First-principles data

According to r2SCAN+rVV10, the Pd3S (001)/La2SiO5 (010) interface has a shortest distance across of 2.03 Å. At the r2SCAN level, Na3ScSe6Tm2 (C2/m) shows a volume of 24 Å³ per atom. At the r2SCAN level, Hf2RuTa2 (I4/mmm) shows a nearest neighbours (Ta–Ta) of 2.77 Å and a nearest neighbours (Hf–Ru) of 2.82 Å. According to r2SCAN, K3NiO2 (P4_2/mnm) has a mean field temperature of 2.0 K and a Curie Weiss temperature of 2.0 K.